First-principles data

Ni3Si (Pm-3m), +2% uniaxial strain along [110], other dimensions held / GFN1-xTB (tight binding) / lowest optical phonon at the zone centre (negative if imaginary): -83.80 cm⁻¹
ZnTiZr (I4mm), cell parameters taken from ZrTiAg / r2SCAN meta-GGA / lowest optical phonon at the zone centre (negative if imaginary): 142.9 cm⁻¹